Zn2SnS4 [P-42m] / DFT (r2SCAN) / cell volume V (Z = 1) 156.0 Å³
BNiTa [Cmcm, No. 63] / DFT (r2SCAN) / cell volume V (Z = 4) 131.8 Å³ / volume per atom 10.98 Å³
titanium(IV) selenide [Fd3̄m, No. 227] / r2SCAN+rVV10 / cell volume V 1060 Å³ / number of atoms in the cell 48
Mg40Zn7GeN32 [Imm2] / DFT (r2SCAN) / cell volume V (Z = 2) 1958 Å³
ytterbium vanadate [I4₁/amd, No. 141] / DFT (LDA) / cell volume V 297.4 Å³ / number of atoms in the cell 24
Cs₃MnO₅Se [P1̄, No. 2] / PBE+U / cell volume V (Z = 2) 501.8 Å³ / volume per atom 25.09 Å³
Cd₂SSe [I4₁/amd, No. 141] / CHGNet 0.3.0 (machine-learned potential) / cell volume V 358.4 Å³ / number of formula units Z 4
Fe₂MnO₉Sm₃ [P1, No. 1] / DFT (r2SCAN) / cell volume V (30 atoms) 345.9 Å³ / volume per atom 11.53 Å³
Mn₅O₁₆Sc₃Ti₄ [Pm, No. 6] / DFT (r2SCAN) / cell volume V 326.5 Å³ / number of atoms in the cell 28
Al₃SSe₂ [Immm, No. 71] / PET-MAD-S 1.6 (machine-learned potential) / cell volume V 224.7 Å³ / number of atoms in the cell 12
ordered Sc₀.₅In₀.₂₅Ga₀.₂₅N [C2/m, No. 12] / DFT (PBEsol) / cell volume V 177.1 Å³ / number of atoms in the cell 16
Br₃Cd₃Sb [Pm3̄m, No. 221] / optB88-vdW / cell volume V 205.1 Å³ / number of atoms in the cell 7 / volume per atom 29.30 Å³
NaAgHgGeSSe3 [P1] / DFT (PBEsol) / cell volume V 206.6 Å³ / number of atoms in the cell 8
CoFe₄Ga₅ [P4/mmm, No. 123] / DFT (PBEsol) / cell volume V 115.9 Å³ / number of formula units Z 1 / volume per atom 11.59 Å³
HfIr [P4/mmm, No. 123] / PET-OMat-S (machine-learned potential) / cell volume V 34.93 Å³ / number of formula units Z 1 / volume per atom 17.46 Å³
BiPd₅ [C2/m, No. 12] / DFT (r2SCAN) / cell volume V (Z = 2) 196.7 Å³ / volume per atom 16.39 Å³